Calculated properties

Q: What does r2SCAN+DMFT at 600 K with a fixed double counting give for NiPd2Cu5 in #139 (double counting: fixed, bands: r2scan, kelvin: 600)?
A: The magnetic ions' share of the states at the poorer edge of the gap by DMFT, taken as 0 if there is no gap or a wide band sets it is 0.00 %.

Q: What does PBEsol+DMFT at 600 K with a fixed double counting give for CoNi2Cu2 in #166 (double counting: fixed, bands: pbesol, kelvin: 600)?
A: The magnetic ions' share of the states at the poorer edge of the gap by DMFT, taken as 0 if there is no gap or a wide band sets it is 0.00 %.

Q: What does r2SCAN+DMFT at 600 K give for SrMnN2 in #122 (double counting: following, bands: r2scan, kelvin: 600)?
A: The magnetic ions' share of the states at the poorer edge of the gap by DMFT, taken as 0 if there is no gap or a wide band sets it is 0.00 %.

Q: What does PBEsol+DMFT at 600 K with a fixed double counting give for Ti2MnGe in F-43m (double counting: fixed, bands: pbesol, kelvin: 600)?
A: The magnetic ions' share of the states at the poorer edge of the gap by DMFT, taken as 0 if there is no gap or a wide band sets it is 0.00 %.